First-principles data

formula; symmetry; system; functional; result
Pt3AgB; Imm2; -; r²SCAN; Fermi-level DOS including spin-orbit effects 0.33 per eV per atom
CuMg4Zn; I422; -; r²SCAN; "hyperbolic bandwidth 0.00 eV; mean interband ε″ (800–2500 nm) 68"
C12H14O4S; P21; -; r2SCAN+rVV10; "Bader volume averaged over C sites 9.5 Å³; Bader volume averaged over H sites 6.2 Å³; Bader volume averaged over O sites 15.8 Å³; Bader volume averaged over S sites 16.6 Å³"
HfN6Nb4Ta; P-6m2; -; PET-MAD-S 1.6 (machine-learned potential); "elastic constant C44 174.4 GPa; ν (Hill average) 0.203; speed of sound (longitudinal, polycrystalline) 6.853 km/s; polycrystalline transverse sound velocity 4.184 km/s; θD from the mean sound velocity 622.4 K"
Al2GaN3; P3m1; -; r²SCAN; cell volume per atom 10.7 Å^3/atom
Ag2Al2Te3Se; C2; Te vacancy, site 2a at 0 0.71 0; r2SCAN+rVV10 with HSE06 band edges; "N_unpaired (q = +2) 0.00; N_unpaired (q = 0) 0.00; N_unpaired (q = -1) 1; N_unpaired (q = -2) 0.00"
luzonite-type Ga0.75Al0.25As; -; -; HSE06 + SOC; Seebeck coefficient at zero doping and T = 900 K -458 μV/K
MoO5P; Cc; -; r2SCAN+U; lowest zone-centre optical mode frequency 112 cm-1
Cu2MgS4Si; I-42m; -; r²SCAN; "max. EO coefficient rij 0.58 pm/V; largest product of the cubed refractive index and the Pockels coefficient 8.80 pm/V; highest n³r normalized by the relative permittivity in the field direction 1.07 pm/V"
BeO4Y2; Pnma; at 300 K; r²SCAN; "frequency at 50% cumulative lattice thermal conductivity 81 cm-1; frequency at 90% cumulative lattice thermal conductivity 243 cm-1"
Al4V5Zn; P4/mmm; -; r²SCAN; mass density 4.95 g/cm³
K2CuMnCl6; I4/mmm; -; r2SCAN+U; "local magnetic moment on Cu -0.48 μB; local magnetic moment on Mn 4.29 μB"